Calculated properties

Crystal, Symmetry, Theory, Calculated isolated monolayer bandgap [eV]
KRbCl, No. 129, r²SCAN+rVV10, 0.00